{"formula": "K2CaZrSe4", "sg": "P2/m", "xc": "r2SCAN+rVV10", "volume of the unit cell (8 atoms) [Å³]": 220.1, "volume per atom [Å³]": 27.51}